Simulation summary

crystal; symmetry; theory; remark; result
WCr5; Cmmm; DFT-r2SCAN; doubtful; "cell volume V 159.0 Å³; number of atoms in the cell 12"
IrSF; R-3; r2SCAN+rVV10; -; "cell volume V (hexagonal axes) 856.4 Å³; number of formula units Z 18"
Hf4CuAl; P4/mmm; PET-OMat-S (machine-learned potential); -; "cell volume V 117.0 Å³; number of formula units Z 1"
AgHg2GaSe4; Ama2; DFT-PBEsol; -; cell volume V (32 atoms) 850.8 Å³